Crystal, Symmetry, System, Functional, Voigt–Reuss–Hill shear modulus [GPa], Hill Young's modulus EH [GPa], Elastic strain energy [meV atom⁻¹], "σ (uniaxial, tension positive) [GPa]", Poisson's ratio (Voigt–Reuss–Hill average)
AlBP2, P-4m2, -2% uniaxial strain along [100], DFT-PBEsol, 75.14, 186.8, 4.280, -4.276, 0.243